compound	space group	method	result
Mn4BO7	P63	PBE+U	unit cell volume 258.0 Å³; number of formula units Z 2
SrIn	Pm-3m	HSE12s	unit cell volume (2 atoms) 67.44 Å³
thortveitite-type cadmium pyroarsenate	-	DFT-PBEsol	unit cell volume (Z = 2) 305.4 Å³
CsK2Au3Bi2	R-3m	DFT-PBE	unit cell volume (hexagonal axes) 832.6 Å³; number of atoms in the cell 24; volume per atom 34.69 Å³
YHfAs	P4/nmm	SCAN	unit cell volume (Z = 2) 130.0 Å³; volume per atom 21.67 Å³
Hg7InS6Cl5	P-1	AM05	unit cell volume (38 atoms) 1027 Å³
TiPdZn	P4/nmm	DFT-r2SCAN	unit cell volume (6 atoms) 89.40 Å³
ZrTi2Mn	P4/mmm	DFT-PBEsol	unit cell volume 64.05 Å³; number of formula units Z 1
Pt5ZnAs	P4/mmm	DFT-r2SCAN	unit cell volume (Z = 1) 109.6 Å³
LuAlBr2Cl4	P1	rVV10	unit cell volume (8 atoms) 216.4 Å³; volume per atom 27.05 Å³
PaSnGe	Cmcm	DFT-PBEsol	unit cell volume 272.0 Å³; number of atoms in the cell 12
BiSeI	Pnma	PET-OMAD-S+D3(BJ) (machine-learned potential)	unit cell volume 349.2 Å³; number of atoms in the cell 12
TlMnTe2	I-4m2	DFT-r2SCAN	unit cell volume 258.1 Å³; number of atoms in the cell 8
Ta4InGeN2	P-6m2	optB86b-vdW	unit cell volume 117.4 Å³; number of atoms in the cell 8
Na3LuF6	R-3	DFT-r2SCAN	unit cell volume (hexagonal axes) 441.0 Å³; number of atoms in the cell 30
BaMg2Cu2	I4/mmm	DFT-r2SCAN	unit cell volume 235.9 Å³; number of formula units Z 2; volume per atom 23.59 Å³
Ir2SbAsTe2	Pm	MACE-MPA-0 (machine-learned potential)	unit cell volume (6 atoms) 133.8 Å³
Sr2ZnO2Cl2	I4/mmm	r²SCAN+rVV10	unit cell volume 248.1 Å³; number of formula units Z 2; volume per atom 17.72 Å³
Ag3Au	Pmmn	DFT-r2SCAN	unit cell volume 139.0 Å³; number of formula units Z 2
LiMgTlF4	I4mm	SevenNet-l3i5 (machine-learned potential)	unit cell volume 225.1 Å³; number of formula units Z 2
Fe3Zn	Fm-3m	DFT-PBEsol	unit cell volume 183.8 Å³; number of atoms in the cell 16
Nb4WMo5	P4/mmm	DFT-PBEsol	unit cell volume 161.5 Å³; number of atoms in the cell 10
Zr2GaC	P63/mmc	DFT-r2SCAN	unit cell volume 136.2 Å³; number of formula units Z 2
YInMo2O8	P-3m1	r²SCAN+U	unit cell volume (Z = 1) 230.0 Å³
BST50 (BaSrTi2O6)	Cm	DFT-HSE06	unit cell volume 247.6 Å³; number of atoms in the cell 20
LiTeO2Cl	P21/m	r²SCAN+rVV10	unit cell volume 169.8 Å³; number of formula units Z 2
AgHg2InSe4	I-42m	SCAN+rVV10	unit cell volume (Z = 2) 450.4 Å³
MgZnSnO4	Imma	DFT-r2SCAN	unit cell volume 320.8 Å³; number of formula units Z 4; volume per atom 11.46 Å³
Y7MoNi8Bi8	F-43m	DFT-r2SCAN	unit cell volume 2111 Å³; number of formula units Z 4; volume per atom 21.99 Å³
Na2Ge2AsP	R3m	DFT-PBE	unit cell volume (hexagonal axes) 423.4 Å³; number of formula units Z 3; volume per atom 23.52 Å³
Mg2ZnN2	I4/mmm	vdW-DF-C09	unit cell volume 120.1 Å³; number of formula units Z 2
Y3ScZn	Cmcm	DFT-r2SCAN	unit cell volume 543.2 Å³; number of atoms in the cell 20